First-principles data

According to PBE+D3, chalcopyrite CuGaSe2 has a volume of the conventional unit cell of 353.7 Å³ and a number of atoms in the cell of 16.
According to PBE, RbCu2VS4 in Ama2 has a unit cell volume (Z = 4) of 765.8 Å³.
According to PBEsol, ZrTi5AlSb2 in Amm2 has a unit cell volume of 333.5 Å³ and a number of atoms in the cell of 18.
According to PBE, fcc Ir in Fm-3m has a conventional cell volume of 58.14 Å³ and a number of atoms in the cell of 4.
At the LDA level, PbMgF4 in Pmn2_1 shows a unit-cell volume (Z = 2) of 147.9 Å³.
At the rVV10 level, Na2RuI6 in R-3 shows a conventional cell volume (hexagonal axes) of 930.7 Å³ and a number of atoms in the cell of 27.
At the CHGNet 0.3.0 (machine-learned potential) level, D019 Co3Pt in P6_3/mmc shows a conventional cell volume (Z = 2) of 97.55 Å³ and a volume per atom of 12.19 Å³.
At the r2SCAN+rVV10 level, triclinic RuP4 shows a unit-cell volume of 232.7 Å³ and a number of formula units Z of 3.